Computed values

| crystal | space group | method | result |
|---|---|---|---|
| CaYMg2 | P4/mmm | r²SCAN | principal EFG component Vzz at the Mg site 0.60 ×10²¹ V/m²; Mg-site field-gradient asymmetry parameter 0.95; magnitude of the Mg quadrupole coupling constant 2.87 MHz; position of the highest-frequency peak in the magnesium NQR spectrum 0.764 MHz |
| KYP2S6 | P-1 | r²SCAN | principal EFG component Vzz at the K site 0.74 ×10²¹ V/m²; K-site field-gradient asymmetry parameter 0.55; magnitude of the K quadrupole coupling constant 1.08 MHz; position of the highest-frequency peak in the potassium NQR spectrum 0.568 MHz; principal EFG component Vzz at the Y site 5.52 ×10²¹ V/m²; Y-site field-gradient asymmetry parameter 0.39 |
| Sr2GaSiP | P21/m | r²SCAN+rVV10 | principal EFG component Vzz at the Ga site 14.3 ×10²¹ V/m²; Ga-site field-gradient asymmetry parameter 0.15; magnitude of the Ga quadrupole coupling constant 59.2 MHz; position of the highest-frequency peak in the gallium NQR spectrum 29.7 MHz; principal EFG component Vzz at the Si site -1.19 ×10²¹ V/m²; Si-site field-gradient asymmetry parameter 0.66 |
| NaBa4B10O18ClF2 | P21/c | r²SCAN | principal EFG component Vzz at the Na site -1.64 ×10²¹ V/m²; Na-site field-gradient asymmetry parameter 0.38; magnitude of the Na quadrupole coupling constant 4.12 MHz; position of the highest-frequency peak in the sodium NQR spectrum 2.11 MHz; principal EFG component Vzz at the Cl site -4.17 ×10²¹ V/m²; Cl-site field-gradient asymmetry parameter 0.04 |
| LaRhF6 | R-3 | r²SCAN | principal EFG component Vzz at the F site 14.1 ×10²¹ V/m²; F-site field-gradient asymmetry parameter 0.09 |
| Li3MnRhO6 | C2 | r²SCAN+U | principal EFG component Vzz at the Mn site -1.67 ×10²¹ V/m²; Mn-site field-gradient asymmetry parameter 0.59; magnitude of the Mn quadrupole coupling constant 13.4 MHz; position of the highest-frequency peak in the manganese NQR spectrum 3.78 MHz; principal EFG component Vzz at the Rh site 15.7 ×10²¹ V/m²; Rh-site field-gradient asymmetry parameter 0.01 |
| Sr2GdCu2GaO7 | Ima2 | r²SCAN+U | principal EFG component Vzz at the Sr site -3.25 ×10²¹ V/m²; Sr-site field-gradient asymmetry parameter 0.65; magnitude of the Sr quadrupole coupling constant 24.0 MHz; position of the highest-frequency peak in the strontium NQR spectrum 3.86 MHz; principal EFG component Vzz at the Gd site -6.90 ×10²¹ V/m²; Gd-site field-gradient asymmetry parameter 0.20 |
| zinc sulfate (ZnSO4) | F-43m | r²SCAN | principal EFG component Vzz at the Zn site 0.00 ×10²¹ V/m²; principal EFG component Vzz at the S site 0.00 ×10²¹ V/m²; principal EFG component Vzz at the O site 16.2 ×10²¹ V/m²; O-site field-gradient asymmetry parameter 0.00; magnitude of the O quadrupole coupling constant 10.0 MHz; position of the highest-frequency peak in the oxygen NQR spectrum 3.00 MHz |
| Ba3W2O9 | R-3c | r²SCAN | principal EFG component Vzz at the Ba site -2.24 ×10²¹ V/m²; Ba-site field-gradient asymmetry parameter 0.79; magnitude of the Ba quadrupole coupling constant 12.8 MHz; position of the highest-frequency peak in the barium NQR spectrum 7.01 MHz; principal EFG component Vzz at the W site 21.0 ×10²¹ V/m²; W-site field-gradient asymmetry parameter 0.00 |
| VFePd4 | Pmmm | r²SCAN | principal EFG component Vzz at the V site -2.44 ×10²¹ V/m²; V-site field-gradient asymmetry parameter 0.30; magnitude of the V quadrupole coupling constant 3.07 MHz; position of the highest-frequency peak in the vanadium NQR spectrum 0.651 MHz; principal EFG component Vzz at the Fe site -0.61 ×10²¹ V/m²; Fe-site field-gradient asymmetry parameter 0.48 |
| SrCu3Si2 | C2/m | r²SCAN | principal EFG component Vzz at the Sr site -1.92 ×10²¹ V/m²; Sr-site field-gradient asymmetry parameter 0.22; magnitude of the Sr quadrupole coupling constant 14.2 MHz; position of the highest-frequency peak in the strontium NQR spectrum 2.36 MHz |
| Li4Ni3Fe(PO4)4 | Pm | r²SCAN+U | principal EFG component Vzz at the Fe site 17.5 ×10²¹ V/m²; Fe-site field-gradient asymmetry parameter 0.39 |